Calculations on Li₄ErY₃Se₈ [R-3m] with r2SCAN meta-GGA yield a nearest neighbours (Er–Se) of 2.84 Å, a nearest neighbours (Li–Se) of 2.84 Å and a nearest neighbours (Y–Se) of 2.85 Å.
With r2SCAN meta-GGA, we obtain for YZnInS₃ [Cmcm] a nearest neighbours (Zn–S) of 2.30 Å, a nearest neighbours (Y–S) of 2.74 Å and a nearest neighbours (In–S) of 3.29 Å.
Calculations on Ba₂PmInS₅ [Cmc2₁] with r2SCAN+rVV10 yield a nearest neighbours (In–S) of 2.41 Å, a nearest neighbours (Pm–S) of 2.70 Å and a nearest neighbours (Ba–S) of 3.14 Å.
With r2SCAN meta-GGA, we obtain for lithium yttrium double molybdate [P-1] a nearest neighbours (Mo–O) of 1.71 Å, a nearest neighbours (Li–O) of 1.92 Å and a nearest neighbours (Y–O) of 2.30 Å.
With r2SCAN meta-GGA, we obtain for WPdB [Cmcm] a nearest neighbours (B–B) of 1.80 Å, a nearest neighbours (Pd–B) of 2.27 Å and a nearest neighbours (W–B) of 2.30 Å.
With r2SCAN meta-GGA, we obtain for Zr₂AlGe [P2₁/m] a nearest neighbours (Al–Ge) of 2.55 Å and a nearest neighbours (Zr–Ge) of 2.79 Å.
Calculations on NiRuPt₆ [C2/m] with r2SCAN meta-GGA yield a nearest neighbours (Ni–Pt) of 2.72 Å, a nearest neighbours (Pt–Pt) of 2.72 Å and a nearest neighbours (Ru–Pt) of 2.75 Å.
With r2SCAN+rVV10, we obtain for C17H12Cl5N4Re [P-1] a nearest neighbours (C–H) of 1.08 Å, a nearest neighbours (N–N) of 1.30 Å, a nearest neighbours (C–N) of 1.35 Å, a nearest neighbours (C–C) of 1.38 Å, a nearest neighbours (C–Cl) of 1.72 Å and a nearest neighbours (Re–N) of 1.73 Å.
Calculations on Y₈CoZn₂ [Cm] with r2SCAN meta-GGA yield a nearest neighbours (Y–Co) of 2.52 Å and a nearest neighbours (Y–Zn) of 2.94 Å.
With r2SCAN+U, we obtain for Ca2CoNbO6 [P21/c] a nearest neighbours (Co–O) of 1.91 Å, a nearest neighbours (Nb–O) of 1.97 Å and a nearest neighbours (Ca–O) of 2.35 Å.
Calculations on Sc₃Se₃S [I4₁32] with r2SCAN meta-GGA yield a nearest neighbours (Sc–Se) of 2.67 Å and a nearest neighbours (Sc–S) of 2.69 Å.
With r2SCAN meta-GGA, we obtain for Sr2Pt3GaGe4 [P-4m2] a nearest neighbours (Pt–Ge) of 2.51 Å, a nearest neighbours (Ga–Ge) of 2.61 Å and a nearest neighbours (Sr–Ge) of 3.32 Å.